Computed values

| Crystal | Space group | Theory | Result |
|---|---|---|---|
| C₆Co₆Fe₆Ho | R3̄m | GGA-PBE | unit cell volume (hexagonal axes, 57 atoms) 537.5 Å³ |
| BCrO₄Pb | Pnma | r2SCAN+U | unit cell volume 341.9 Å³; number of formula units Z 4 |
| CaY2GaO | P4/mmm | GGA-PBEsol | unit cell volume (5 atoms) 100.9 Å³ |
| AgInTe₄Zn₂ | I4̄ | r2SCAN+rVV10 | unit cell volume (16 atoms) 489.8 Å³; volume per atom 30.61 Å³ |
| BaNiO₄Y | P4/nmm | r2SCAN+U | unit cell volume 190.7 Å³; number of atoms in the cell 14; volume per atom 13.62 Å³ |
| TiCrSn4 | P6222 | r²SCAN | unit cell volume 392.0 Å³; number of formula units Z 3 |
| CoTa₂ | Fm3̄m | EAM (force field) | unit cell volume 203.3 Å³; number of formula units Z 4 |
| CuTiCrS4 | Imma | GGA-PBEsol | unit cell volume 469.7 Å³; number of atoms in the cell 28; volume per atom 16.78 Å³ |
| InGa3N3As | Cm | SevenNet-l3i5 (machine-learned potential) | unit cell volume (Z = 2) 247.6 Å³ |
| GaW₂ | I4/mcm | HSE | unit cell volume (12 atoms) 182.1 Å³; volume per atom 15.17 Å³ |
| Cs2PtCl5F | I4mm | PET-MAD-S 1.6 (machine-learned potential) | unit cell volume (18 atoms) 530.6 Å³; volume per atom 29.48 Å³ |
| As₄Rh₄Sr₃ | R3 | r²SCAN | unit cell volume (hexagonal axes) 822.0 Å³; number of atoms in the cell 33 |